First-principles data

r2SCAN+rVV10 with HSE06 band edges gives a H interstitial defect in cesium lithium scandium chloride Cs2LiScCl6 [R-3m] (in the growth environment that most promotes this defect) a defect formation energy of the +1 charge state for E_F at the valence band edge of -0.96 eV, a defect formation energy of the 0 charge state for E_F at the valence band edge of 3.33 eV and a defect formation energy of the -1 charge state for E_F at the valence band edge of 6.74 eV. r2SCAN with HSE06 band edges gives a vacancy on the O sublattice in bismuth zinc zirconium oxide Bi2ZnZrO6 [R3] (Wyckoff position 9b at (0.1, 0.73, 0.28), most favourable chemical potential limit for the defect) (remark: further charges may be stable) a defect formation energy of the +2 charge state for E_F at the valence band edge of -3.24 eV, a defect formation energy of the +1 charge state for E_F at the valence band edge of -0.29 eV and a defect formation energy of the 0 charge state for E_F at the valence band edge of 2.20 eV. r2SCAN with HSE06 band edges predicts that antisite Ge on the Cd sublattice in beta-NaFeO2-type cadmium germanium nitride (in equilibrium with the competing phases the host would decompose into) (remark: further charges may be stable) has a defect formation energy of the +2 charge state for E_F at the valence band edge of -2.77 eV and a defect formation energy of the 0 charge state for E_F at the valence band edge of 1.67 eV. r2SCAN with HSE06 band edges predicts that a S-on-Se substitution in cubic ruthenium diselenide (in the growth environment that most promotes this defect) has a defect formation energy of the 0 charge state for E_F at the valence band edge of 0.21 eV.